Task: estimate the DFT-PBEsol result for neutral antisite scandium on the gallium sublattice in GaNiCoSc in F-43m, No. 216 (32-atom cell, from the pure elements).
Answer: energy of formation 0.92 eV

Q: What does r2SCAN+U give for Sr2Fe2F10·H2O in Cmce, No. 64?
A: The size of the H NMR quadrupolar coupling CQ is 0.221 MHz and the frequency of the uppermost H NQR line is 0.173 MHz.

Q: What does DFT (r2SCAN) give for ordered LaRh2In0.5Ga1.5 in P-4m2, No. 115?
A: The K0 is 121 GPa.

Task: estimate the DFT (r2SCAN) result for PbNi6Y12 in Im-3, No. 204.
Answer: E_f -0.37 eV per atom

Q: What does DFT (r2SCAN) give for Pt2Rh4Mo in P1, No. 1?
A: The 4d-projected electron count per Mo site in the occupied bands is 5.0, the Mo 4d-band center vs. EF (occupied states) is -3.39 eV, the 4d-projected electron count per Rh site in the occupied bands is 8.2, the Rh 4d-band center vs. EF (occupied states) is -3.00 eV, the 5d-projected electron count per Pt site in the occupied bands is 8.8 and the Pt 5d-band center vs. EF (occupied states) is -4.06 eV.

Experimentally, Pt3Y (Pm-3m) has a = 4.075 Å (ordered Cu3Au type).
Task: estimate the vdW-DF3-opt2 result for L12 Pt3Y in Pm-3m, No. 221.
Answer: a 4.094 Å

Task: estimate the DFT (r2SCAN) result for La4Mn3RuSi4 in P-4m2.
Answer: La-5d N(EF) per eV per La atom 0.75, La-4f N(EF) per eV per La atom 0.079, Mn-3d N(EF) per eV per Mn atom 0.46, Ru-4d N(EF) per eV per Ru atom 0.48 and Si-3p N(EF) per eV per Si atom 0.15

Task: estimate the r2SCAN+rVV10 result for the (100) Fe2AgLiTe4 surface in I-4, No. 82.
Answer: specific surface energy 0.50 J m-2